Calculated properties

r2SCAN+rVV10 gives Sr3P2 (I-42d) a 1D u_rms(Sr) at 0 K of 0.045 Å and a 1D u_rms(P) at 0 K of 0.056 Å.
DFT-r2SCAN predicts that double perovskite Sr2HoRuO6 has a 1D u_rms(Sr) at 0 K of 0.042 Å, a 1D u_rms(Ho) at 0 K of 0.029 Å, a 1D u_rms(Ru) at 0 K of 0.029 Å and a 1D u_rms(O) at 0 K of 0.059 Å.
r2SCAN+rVV10 gives hexagonal SrIn2P2 (P6_3/mmc, #194) a 1D u_rms(Sr) at 0 K of 0.043 Å, a 1D u_rms(In) at 0 K of 0.040 Å and a 1D u_rms(P) at 0 K of 0.050 Å.
DFT-r2SCAN gives rhombohedral ScIr3Si7 (R-3c, #167) a 1D u_rms(Sc) at 0 K of 0.050 Å, a 1D u_rms(Ir) at 0 K of 0.025 Å and a 1D u_rms(Si) at 0 K of 0.046 Å.
DFT-r2SCAN predicts that SrBiO2(NO3) (Cm) has a 1D u_rms(Sr) at 0 K of 0.042 Å, a 1D u_rms(Bi) at 0 K of 0.032 Å, a 1D u_rms(N) at 0 K of 0.060 Å and a 1D u_rms(O) at 0 K of 0.074 Å.
r2SCAN+rVV10 predicts that tetragonal LaPS4 (I4_1/acd, #142) has a 1D u_rms(La) at 0 K of 0.039 Å, a 1D u_rms(P) at 0 K of 0.048 Å and a 1D u_rms(S) at 0 K of 0.056 Å.
DFT-r2SCAN predicts that orthorhombic CaLaAl3O7 (Cmm2, #35) has a 1D u_rms(Ca) at 0 K of 0.053 Å, a 1D u_rms(La) at 0 K of 0.034 Å, a 1D u_rms(Al) at 0 K of 0.044 Å and a 1D u_rms(O) at 0 K of 0.059 Å.
DFT-r2SCAN predicts that YCo2Ge2 (I4/mmm) has a 1D u_rms(Y) at 0 K of 0.039 Å, a 1D u_rms(Co) at 0 K of 0.040 Å and a 1D u_rms(Ge) at 0 K of 0.038 Å.
r2SCAN+rVV10 predicts that orthorhombic Cs2Mn3S4 (Ibam, #72) has a 1D u_rms(Cs) at 0 K of 0.047 Å, a 1D u_rms(Mn) at 0 K of 0.049 Å and a 1D u_rms(S) at 0 K of 0.055 Å.
r2SCAN+rVV10 predicts that tetragonal BaSnF4 (P4/nmm, #129) has a 1D u_rms(Ba) at 0 K of 0.040 Å, a 1D u_rms(Sn) at 0 K of 0.039 Å and a 1D u_rms(F) at 0 K of 0.072 Å.
DFT-r2SCAN predicts that monoclinic ScSi4B18C (C2/m, #12) has a 1D u_rms(Sc) at 0 K of 0.054 Å, a 1D u_rms(Si) at 0 K of 0.043 Å, a 1D u_rms(B) at 0 K of 0.051 Å and a 1D u_rms(C) at 0 K of 0.047 Å.
DFT-r2SCAN gives SrCr2P2 (I4/mmm) a 1D u_rms(Sr) at 0 K of 0.044 Å, a 1D u_rms(Cr) at 0 K of 0.044 Å and a 1D u_rms(P) at 0 K of 0.050 Å.
DFT-r2SCAN gives Au3ScO6 (P-1) a 1D u_rms(Au) at 0 K of 0.028 Å, a 1D u_rms(Sc) at 0 K of 0.043 Å and a 1D u_rms(O) at 0 K of 0.058 Å.
r2SCAN+U gives rhombohedral ZnMnTi2O6 (R3, #146) a 1D u_rms(Zn) at 0 K of 0.043 Å, a 1D u_rms(Mn) at 0 K of 0.043 Å, a 1D u_rms(Ti) at 0 K of 0.039 Å and a 1D u_rms(O) at 0 K of 0.054 Å.
DFT-r2SCAN predicts that monoclinic Y2MnScS6 (P2_1/c, #14) has a 1D u_rms(Y) at 0 K of 0.043 Å, a 1D u_rms(Mn) at 0 K of 0.045 Å, a 1D u_rms(Sc) at 0 K of 0.047 Å and a 1D u_rms(S) at 0 K of 0.052 Å.
DFT-r2SCAN gives orthorhombic PbHo2S4 (Pnma, #62) a 1D u_rms(Pb) at 0 K of 0.046 Å, a 1D u_rms(Ho) at 0 K of 0.035 Å and a 1D u_rms(S) at 0 K of 0.053 Å.